- Tl₃U₃VSe₈ [R3̄m, rhombohedral]: r²SCAN+rVV10 net magnetic moment μ 0.67 μB per atom
- Ba₂LaO₃ [Immm, orthorhombic]: r2SCAN shear modulus μ 45 GPa, Young's modulus (Y) 115 GPa
- TiV₄S₈ [P6₃/mmc, hexagonal]: r2SCAN logarithmic volume derivative of the magnetic moment 12.0, hydrostatic bulk modulus 68.8 GPa
- eta-Mn₃N₂: r2SCAN average vibrational frequency of the manganese atoms 213 cm^-1, average vibrational frequency of the nitrogen atoms 459 cm^-1
- RbNaPaS₃ [P2₁/m, monoclinic]: HSE06 calculated energy gap 1.90 eV
- monoclinic ZrO₂, C–Mg defect pair (C_O–Mg_Zr): HSE06 binding energy of the complex for EF at midgap (energy cost of separating the pair) 3.26 eV, binding energy of the complex for EF at the CBM (energy cost of separating the pair) -1.26 eV, binding energy of the complex for neutral pair from neutral constituents (energy cost of separating the pair) 4.93 eV
- RbNpTaO6 [Imma]: r²SCAN+U E_hull 30 meV atom⁻¹, ρ 6.48 g/cm3
- α-CuInSe₂, In on the Se site (In_Se): r²SCAN with HSE06 band edges trap level Et − Ev (+/0) 0.75 eV, donor ionization energy (+/0) 0.01 eV
- CrMoS₄ [P6̄m2, hexagonal], at 300 K: r²SCAN+rVV10 median heat-carrier MFP 130 nm, median phonon group velocity (heat-carrying modes) 3.8 km s⁻¹, median lifetime of heat-carrying phonons 25 ps
- La5RuGe2 [Pbam]: r2SCAN volume-normalized absorption cross section of a small nanosphere in water (400–700 nm) 14 μm²/μm³, volume-normalized absorption cross section of a small nanosphere in water (700–1350 nm) 5.2 μm²/μm³
- V₂NbSb [Ama2, orthorhombic], on the lattice of Ti2NbSb: LDA average DOS within approximately ±0.2 eV of the Fermi level 0.791 states/eV per atom
- CaRhIrP₂ [P3₂21, trigonal]: r²SCAN shifted to the HSE06 gap n(0) 5.36, optical permittivity ε_opt 28.8, RI at 589 nm 3.92, optical anisotropy Δn in the long-wavelength limit 0.530, birefringence at 589 nm 1.186, direct absorption onset at α = 1 μm⁻¹ 0.70 eV